Calculations on Cl on O's site next to interstitial O in monoclinic ZrO2 (P21/c) with HSE06 yield a binding energy for Cl_O¹⁺ + O_i⁰ -> (Cl_O–O_i)¹⁺ (positive if bound) of 0.26 eV, a binding energy for Cl_O¹⁺ + O_i²⁻ -> (Cl_O–O_i)¹⁻ (positive if bound) of 0.98 eV and a binding energy for Cl_O⁰ + O_i²⁻ -> (Cl_O–O_i)²⁻ (positive if bound) of 0.74 eV.